DFT results

| crystal | symmetry | theory | result |
|---|---|---|---|
| CaReO₄ | Pbcn, no. 60 | HSE06 hybrid DFT | max. abs. magnetic moment per Re atom (within atomic spheres) 0.40 μB |
| hexagonal TcOF₄ | - | HSE06 hybrid DFT | max. abs. magnetic moment per Tc atom (within atomic spheres) 0.45 μB |
| LiCoAsO4 | Pnma | HSE06 hybrid DFT | max. abs. magnetic moment per Co atom (within atomic spheres) 2.63 μB |
| Cs₂AgCeBr₆ | Fm3̄m, no. 225 | HSE06 hybrid DFT | max. abs. magnetic moment per Ce atom (within atomic spheres) 0.99 μB |
| AgF3 | Im-3 | HSE06 hybrid DFT | max. abs. magnetic moment per Ag atom (within atomic spheres) 0.88 μB |
| cerium orthotantalate (CeTaO₄) | I4₁/a, no. 88 | HSE06 hybrid DFT | max. abs. magnetic moment per Ce atom (within atomic spheres) 0.95 μB |
| CuNi₂F₆ | P4₂/mnm, no. 136 | HSE06 hybrid DFT | max. abs. magnetic moment per Ni atom (within atomic spheres) 1.75 μB; max. abs. magnetic moment per Cu atom (within atomic spheres) 0.84 μB |
| BaNiRuO₆ | C2, no. 5 | HSE06 hybrid DFT | max. abs. magnetic moment per Ni atom (within atomic spheres) 0.89 μB; max. abs. magnetic moment per Ru atom (within atomic spheres) 0.52 μB |
| Al8Ta6O27F | P1 | HSE06 hybrid DFT | max. abs. magnetic moment per O atom (within atomic spheres) 0.67 μB |
| Li2Mn3F8 | P-1 | HSE06 hybrid DFT | max. abs. magnetic moment per Mn atom (within atomic spheres) 4.24 μB |
| CsRbRu₂O₈ | C2/m, no. 12 | HSE06 hybrid DFT | max. abs. magnetic moment per Ru atom (within atomic spheres) 0.38 μB; max. abs. magnetic moment per O atom (within atomic spheres) 0.10 μB |
| ZnSnVF₆ | P3̄1c, no. 163 | HSE06 hybrid DFT | max. abs. magnetic moment per V atom (within atomic spheres) 2.29 μB |
| CsCd₂MnBr₈ | P1̄, no. 2 | HSE06 hybrid DFT | max. abs. magnetic moment per Mn atom (within atomic spheres) 4.00 μB |
| SrCa₇Mn₅Ti₃O₂₃ | P1, no. 1 | HSE06 hybrid DFT | max. abs. magnetic moment per Mn atom (within atomic spheres) 3.23 μB |
| CaMgCo₂F₈ | Cmmm, no. 65 | HSE06 hybrid DFT | max. abs. magnetic moment per Co atom (within atomic spheres) 2.65 μB |
| LiAgCo₂F₈ | Cmmm, no. 65 | HSE06 hybrid DFT | max. abs. magnetic moment per Co atom (within atomic spheres) 3.12 μB; max. abs. magnetic moment per F atom (within atomic spheres) 0.15 μB; max. abs. magnetic moment per Ag atom (within atomic spheres) 0.13 μB |
| SrCo3O6 | C2/m | HSE06 hybrid DFT | max. abs. magnetic moment per Co atom (within atomic spheres) 1.04 μB |
| SrCoIrGe₂ | I4̄m2, no. 119 | HSE06 hybrid DFT | max. abs. magnetic moment per Co atom (within atomic spheres) 1.60 μB |
| MgZnMnF₆ | P3̄1c, no. 163 | HSE06 hybrid DFT | max. abs. magnetic moment per Mn atom (within atomic spheres) 4.33 μB |
| Ba₂RhPtN | P4/mmm, no. 123 | HSE06 hybrid DFT | max. abs. magnetic moment per Rh atom (within atomic spheres) 0.58 μB |
| Cs₂InTiCl₆ | Immm, no. 71 | HSE06 hybrid DFT | max. abs. magnetic moment per Ti atom (within atomic spheres) 0.83 μB |
| Ta3NbMoS10 | R3m | HSE06 hybrid DFT | max. abs. magnetic moment per Nb atom (within atomic spheres) 0.48 μB; max. abs. magnetic moment per Ta atom (within atomic spheres) 0.37 μB |
| Li3FeIrO5 | P-1 | HSE06 hybrid DFT | max. abs. magnetic moment per Fe atom (within atomic spheres) 3.96 μB; max. abs. magnetic moment per O atom (within atomic spheres) 0.17 μB |
| Mo₃SeCl₇ | P3m1, no. 156 | HSE06 hybrid DFT | max. abs. magnetic moment per Mo atom (within atomic spheres) 2.15 μB |
| K₃CaMn₂Cl₉ | P3̄m1, no. 164 | HSE06 hybrid DFT | max. abs. magnetic moment per Mn atom (within atomic spheres) 4.45 μB |
| BaLaFeNbO₆ | I4̄, no. 82 | HSE06 hybrid DFT | max. abs. magnetic moment per Fe atom (within atomic spheres) 3.43 μB |
| RbGeVI₆ | P312, no. 149 | HSE06 hybrid DFT | max. abs. magnetic moment per V atom (within atomic spheres) 1.98 μB |
| ZnIrSbO₆ | P4₂nm, no. 102 | HSE06 hybrid DFT | max. abs. magnetic moment per Ir atom (within atomic spheres) 0.88 μB; max. abs. magnetic moment per O atom (within atomic spheres) 0.13 μB |
| C20H20CuN10O8 | P-1 | HSE06 hybrid DFT | max. abs. magnetic moment per Cu atom (within atomic spheres) 0.76 μB |
| Na₂ScIrO₆ | I4/m, no. 87 | HSE06 hybrid DFT | max. abs. magnetic moment per Ir atom (within atomic spheres) 0.74 μB; max. abs. magnetic moment per O atom (within atomic spheres) 0.23 μB |
| K₃MnBr₅ | I4/mcm, no. 140 | HSE06 hybrid DFT | max. abs. magnetic moment per Mn atom (within atomic spheres) 4.39 μB |
| V₂OF₅ | C2, no. 5 | HSE06 hybrid DFT | max. abs. magnetic moment per V atom (within atomic spheres) 1.47 μB; max. abs. magnetic moment per O atom (within atomic spheres) 0.17 μB |